non-crystalline zirconium barium oxide (Ba/(Zr+Ba) = 0.21)
functional: r²SCAN+rVV10
remark: a learned potential made the glass; this method failed its lab check; its conductivities tend to be low
thermal conductivity (Allen-Feldman, 600 K): 0.896 W/(m·K)

amorphous Ge31Sb23As8Te38
functional: r²SCAN+rVV10
remark: a learned potential made the glass; this method failed its lab check; its conductivities tend to be low
thermal conductivity (Allen-Feldman, 600 K): 0.160 W/(m·K)